Simulation summary

crystal, symmetry, theory, remark, result
tetragonal Cu2HgI4, -, HSE, -, magnetic moment 0.00 μB/formula unit
Mg3Ga2S6, R3, r2SCAN+rVV10, -, net moment 0.00 μB/formula unit
Ca4SiO2, Amm2, r²SCAN, the magnetic order is undecided, magnetic moment per formula unit 0.16 μB
Ga3InN4, "I-42m, #121", r²SCAN, -, net moment per formula unit 0.00 μB
CsHf2LuO6, "P-3m1, #164", HSEsol, -, total spin moment 0.00 μB/formula unit
Fe2RuNi2Cu, C2, GGA-PBEsol, another spin order may be lower, net moment 4.61 μB per formula unit
MnPd7, "I4/mmm, #139", GGA-PBEsol, -, magnetic moment 0.00 μB per formula unit
Sc2MnMoO6, R3, DFT-LDA, doubtful; another spin order may be lower, total magnetic moment 3.00 μB/formula unit
AuSi31, "Cm, #8", r2SCANh, -, magnetic moment per formula unit 0.00 μB
Li4O12Ti5, "C2/c, #15", r2SCAN+U, -, magnetic moment 0.00 μB per formula unit
B4CoFe3Ni4, "Amm2, #38", r²SCAN, another spin order may be lower, total magnetic moment 9.26 μB per formula unit
FeAsSiO, P4mm, PBEsol+SOC, not the ground state, net magnetic moment per formula unit 0.00 μB
Co2VO4(AsO4), Amm2, r2SCAN+U, -, net moment 0.00 μB/formula unit
Ni8Cu, I4/mmm, AM05, -, magnetic moment per formula unit 4.60 μB
GaO3Sr, "Pm-3m, #221", r²SCAN, -, total magnetic moment 1.0 μB per formula unit
O15Pb16Se, "Cm, #8", r2SCAN+rVV10, -, net moment 0.00 μB per formula unit